Q: What does r2SCAN+rVV10 give for non-crystalline Se65Ge25Ga10 (remark: a learned potential made the glass)?
A: The constant-volume specific heat (harmonic approximation, 100 K) is 0.218 J/(g K), the constant-volume specific heat (harmonic approximation, 150 K) is 0.264 J/(g K), the constant-volume specific heat (harmonic approximation, 200 K) is 0.287 J/(g K), the constant-volume specific heat (harmonic approximation, 250 K) is 0.300 J/(g K), the constant-volume specific heat (harmonic approximation, 300 K) is 0.308 J/(g K) and the constant-volume specific heat (harmonic approximation, 400 K) is 0.315 J/(g K).